1. Sc3Rh7P4 (#12): r2SCAN bulk resistivity times mean free path along the axis where the product is largest 27.1 ×10⁻¹⁶ Ω m²
2. Pt3AuB (R-3m): r2SCAN bulk resistivity times mean free path along the axis where the product is largest 16.7 ×10⁻¹⁶ Ω m²
3. TiNbSn4 (#140): r2SCAN bulk resistivity times mean free path along the axis where the product is largest 23.1 ×10⁻¹⁶ Ω m²
4. LiBaGe2 (#62): r2SCAN bulk resistivity times mean free path along the axis where the product is largest 354 ×10⁻¹⁶ Ω m²
5. Sc4IrPd2Ag (R-3m): r2SCAN bulk resistivity times mean free path along the axis where the product is largest 13.5 ×10⁻¹⁶ Ω m²
6. YPt2In3 (#191): r2SCAN bulk resistivity times mean free path along the axis where the product is largest 14.2 ×10⁻¹⁶ Ω m²
7. Sc6Zn3Al (#11): r2SCAN bulk resistivity times mean free path along the axis where the product is largest 37.6 ×10⁻¹⁶ Ω m²
8. YRh2Ga5 (Immm): r2SCAN bulk resistivity times mean free path along the axis where the product is largest 19.4 ×10⁻¹⁶ Ω m²